Computed values

| Crystal | Space group | System | Functional | Remark | Result |
|---|---|---|---|---|---|
| BaMgAu$_{2}$Zn$_{2}$ | P$\bar{3}$m1 | - | r2SCAN | - | first-neighbor distance r(Au–Zn) 2.62 angstrom; first-neighbor distance r(Mg–Zn) 2.94 angstrom; first-neighbor distance r(Ba–Au) 3.56 angstrom |
| TiTa$_{3}$C$_{4}$ | Pm$\bar{3}$m | - | PBEsol with spin–orbit coupling | - | resistivity temperature coefficient α at 300 K 0.43 % per K; 77 K resistivity 1.8 μΩ cm; ρ$_{wire}$ (8 nm, 300 K, best of three axes) 21 μΩ cm; 300 K current-weighted mean free path of conduction electrons 5.5 nm; Drude lifetime τ$_{D}$ at T = 300 K 6.4 fs; κ$_{e}$ (Wiedemann–Franz, 300 K) 48 W/(m·K) |
| Y$_{2}$Te$_{3}$ (yttrium(III) telluride) | Fddd | - | r2SCAN+rVV10 | - | vibrational free energy F$_{vib}$ at T = 50 K 20 meV per atom; vibrational free energy F$_{vib}$ at T = 100 K 13 meV per atom; vibrational free energy F$_{vib}$ at T = 200 K -14 meV per atom; vibrational free energy F$_{vib}$ at T = 298 K -53 meV per atom; vibrational free energy F$_{vib}$ at T = 600 K -217 meV per atom; vibrational free energy F$_{vib}$ at T = 1000 K -495 meV per atom |
| TiTaMn$_{2}$ | Fm$\bar{3}$m | - | r2SCAN | - | PDOS(E$_{F}$) of titanium 3d orbitals per eV per atom of Ti 0.26; PDOS(E$_{F}$) of tantalum 5d orbitals per eV per atom of Ta 0.20; PDOS(E$_{F}$) of manganese 3d orbitals per eV per atom of Mn 0.59 |
| chalcopyrite AgAlSe2 | I-42d | +1% uniaxial strain along [001] | HSE06 | - | mean lateral strain ε$_{lat}$ -0.393 % |
| Hf$_{4}$C$_{3}$N | R$\bar{3}$m | - | r2SCAN | - | N(E$_{F}$) including spin-orbit coupling 0.14 per eV per atom; cohesive energy with SOC 7.80 eV/atom |
| HgGeSe | P2$_{1}$/m | - | PET-OMat-S (machine-learned potential) | doubtful: it relaxed to a cell whose proportions differ from the given one's by over 8% | G$_{VRH}$ 7.12 GPa; E$_{VRH}$ 18.25 GPa; Poisson's ratio (Hill) 0.281; polycrystalline longitudinal elastic wave velocity v$_{l}$ 1.847 km s⁻¹; isotropic aggregate V$_{S}$ 1.020 km s⁻¹; Θ$_{D}$ (elastic) 110.8 K |
| CaLaAgSe3 | P21/m | - | r2SCAN+rVV10 | - | principal EFG component V$_{zz}$ at the La site -2.21 ×10²¹ V/m²; EFG asymmetry parameter η at the La site 0.11; La quadrupolar coupling magnitude 11.0 MHz; La NQR frequency ν$_{NQR}$ (highest line) 2.35 MHz |
| SrNi$_{2}$Si | R$\bar{3}$m | - | HSE06 | - | ΔH$_{f}$ -0.5 eV/atom |
| CdS (cadmium sulfide) | P6$_{3}$mc | dysprosium-on-cadmium substitution (Dy$_{\mathrm{Cd}}$), 2b site at fractional coordinates 1/3, 2/3, 0.17, optimal growth conditions for forming this defect | r2SCAN+rVV10 with HSE06 band edges | - | energy of formation for net charge +1 with the electron chemical potential at the VBM -0.79 eV; energy of formation for net charge 0 with the electron chemical potential at the VBM 1.35 eV |
| a-HfLaAlO$_{x}$N$_{y}$ (Hf:La:Al = 70:23:7, O:N = 57:43) | - | - | r2SCAN+rVV10 | a learned potential made the glass | phonon heat capacity C$_{v}$(100 K) in the harmonic approximation 0.122 J/(g K); phonon heat capacity C$_{v}$(150 K) in the harmonic approximation 0.174 J/(g K); phonon heat capacity C$_{v}$(200 K) in the harmonic approximation 0.215 J/(g K); phonon heat capacity C$_{v}$(250 K) in the harmonic approximation 0.245 J/(g K); phonon heat capacity C$_{v}$(300 K) in the harmonic approximation 0.267 J/(g K); phonon heat capacity C$_{v}$(400 K) in the harmonic approximation 0.295 J/(g K) |
| Rb4PbU3S12 | Im-3m | - | r2SCAN+rVV10 shifted to the HSE06 gap | - | RI (long-wavelength limit) 3.11; clamped-ion dielectric permittivity ε(∞) 9.66; RI at 589 nm 2.77; direct optical absorption onset E$_{onset}$ at 1 μm⁻¹ 1.28 eV; calculated absorption onset energy minus bandgap 0.00 eV; direct optical absorption onset E$_{onset}$ at 10 μm⁻¹ 1.36 eV |